PbO2 [C2/m] / SevenNet-0 (machine-learned potential) / lowest optical phonon at the zone centre (negative if imaginary): 66.26 cm⁻¹
CaLaZn2Si2 [P-3m1] / r2SCAN / plasma frequency: 2.65 eV / rms Fermi velocity: 3.67 ×10⁵ m/s / resistivity times mean free path: 28.2 ×10⁻¹⁶ Ω m² / lowest plasma frequency: 1.45 eV / highest plasma frequency: 3.08 eV / resistivity times mean free path along best axis: 21.3 ×10⁻¹⁶ Ω m²
Sc3RuCu2 [P4/mmm] / r2SCAN / elastic constant (C11): 189 GPa / elastic constant (C12): 74.5 GPa / elastic constant (C13): 74.6 GPa / elastic constant (C33): 162 GPa / elastic constant (C44): 49.4 GPa / elastic constant (C66): 49.0 GPa
In3AlP2Sb2 [Pmm2] / PET-MAD-S 1.6 (machine-learned potential) (remark: without LO-TO splitting) / highest zone-center phonon frequency: 360 cm⁻¹
Ba3CuTa2O9 [C2/m] / r2SCAN+U / volume: 14 Å³ per atom
Ca2Ni3Ge [P6_3/mmc] / r2SCAN / states at the Fermi level per eV per atom of its element (Ca 3d): 0.34 / states at the Fermi level per eV per atom of its element (Ni 3d): 0.67 / states at the Fermi level per eV per atom of its element (Ge 4s): 0.053 / states at the Fermi level per eV per atom of its element (Ge 4p): 0.59
Te4As3PI4 [P3m1], +0.8% uniaxial strain along [1-100] / r2SCAN+D3(BJ) / energy relative to the unstrained cell: 0.358 meV/atom / uniaxial stress, positive in tension: 0.457 GPa
ZrGe2S2Se4 [C2] / r2SCAN+rVV10 (remark: doubtful: it relaxed to a cell whose proportions differ from the given one's by over 8%) / lowest optical phonon at the zone centre (negative if imaginary): -26.36 cm⁻¹
quartz (SiO2) [P3_221], nearest-neighbor As_Si–F_i pair / PBE0 (remark: the host may rearrange around As_Si–F_i(-2)) / transition level above valence band (0/-2): 5.94 eV
Ag2PbSeS2 [Cmc2_1] / r2SCAN+rVV10 / formation energy: -0.1 eV per atom
Sr3PbNiO6 [R-3c] / r2SCAN+U / electrons per atom (filled shells, Pb 6s): 1.0 / band centre from the valence band top (filled shells, Pb 6s): -7.37 eV / electrons per atom (filled shells, Pb 6p): 1.0 / band centre from the valence band top (filled shells, Pb 6p): -3.48 eV / electrons per atom (filled shells, Ni 3d): 8.2 / band centre from the valence band top (filled shells, Ni 3d): -2.62 eV
Gd6NiTe2 [P-62m] / r2SCAN+rVV10 / resistivity times mean free path along worst axis: 94.1 ×10⁻¹⁶ Ω m² / spin polarisation of current: 52 %
YFeGe2 [P2_1/m] / r2SCAN / net magnetic moment: 0.0 μB per atom
Ca2Mg3Ga [R-3m] / rMS-RPBEl / volume: 27 Å³ per atom
PbNbNO2 [I4cm] / PBEsol / formation energy: -1.5 eV per atom
P [P-3m1], at 600 K / r2SCAN+rVV10 / frequency below which heat is carried (50%): 123 cm-1 / frequency below which heat is carried (90%): 183 cm-1